First-principles data

Formula, Space group, Theory, Lowest optical phonon at the zone centre (negative if imaginary) [cm⁻¹]
Ti₂Ni₃Al, P4/mmm, DFT-PBEsol, 61.43